When Ag2ZnI4 (Pmn21) is calculated with r2SCAN+rVV10, the electron density-of-states effective mass is 0.25 m_0, the effective density of states at the conduction band edge at 300 K is 3.2e+18 cm⁻³, the energy separation to the next conduction band is 0.73 eV, the hole mass is 1.3 m_0, the hole density-of-states effective mass is 1.5 m_0 and the effective DOS Nv (T = 300 K) is 4.5e+19 cm⁻³.
We ran r2SCAN+U on CsIn2MoF8 (P-1) and found that its electron density-of-states effective mass is 1.4 m_0, its effective density of states at the conduction band edge at 300 K is 4.1e+19 cm⁻³, its spacing of the two lowest conduction bands in the spin channel of the CBM is 0.40 eV, its hole density-of-states effective mass is 19 m_0, its effective DOS Nv (T = 300 K) is 2e+21 cm⁻³ and its splitting between the top valence band and the next same-spin band is 0.14 eV.
When Rb5TcO4F2 (Amm2) is calculated with r2SCAN meta-GGA, the electron density-of-states effective mass is 0.71 m_0, the effective density of states at the conduction band edge at 300 K is 1.5e+19 cm⁻³, the spacing of the two lowest conduction bands in the spin channel of the CBM is 0.45 eV, the hole mass is 29 m_0, the hole density-of-states effective mass is 12 m_0 and the effective DOS Nv (T = 300 K) is 1e+21 cm⁻³.
When CsRb2Ca2F7 (I4/mmm) is calculated with r2SCAN meta-GGA, the electron density-of-states effective mass is 0.59 m_0, the effective density of states at the conduction band edge at 300 K is 1.2e+19 cm⁻³, the energy separation to the next conduction band is 1.26 eV, the hole mass is 16 m_0, the hole density-of-states effective mass is 16 m_0 and the effective DOS Nv (T = 300 K) is 1.7e+21 cm⁻³.
When barium yttrium oxide (BaY2O4) (Fd-3m) is calculated with r2SCAN meta-GGA, the electron density-of-states effective mass is 0.48 m_0, the effective density of states at the conduction band edge at 300 K is 8.4e+18 cm⁻³, the energy separation to the next conduction band is 0.44 eV, the hole mass is 1.6 m_0, the hole density-of-states effective mass is 5.2 m_0 and the effective DOS Nv (T = 300 K) is 3e+20 cm⁻³.
We ran r2SCAN+U on Ba4Cr2WMoO12 (R-3m) and found that its electron density-of-states effective mass is 1.9 m_0, its effective density of states at the conduction band edge at 300 K is 6.5e+19 cm⁻³, its spacing of the two lowest conduction bands in the spin channel of the CBM is 0.73 eV, its hole mass is 2.4 m_0, its hole density-of-states effective mass is 4.7 m_0 and its effective DOS Nv (T = 300 K) is 2.6e+20 cm⁻³.
We ran r2SCAN meta-GGA on K5InO4 (Pmmn) and found that its electron density-of-states effective mass is 0.44 m_0, its effective density of states at the conduction band edge at 300 K is 7.3e+18 cm⁻³, its energy separation to the next conduction band is 1.95 eV, its hole mass is 16 m_0, its hole density-of-states effective mass is 15 m_0 and its effective DOS Nv (T = 300 K) is 1.4e+21 cm⁻³.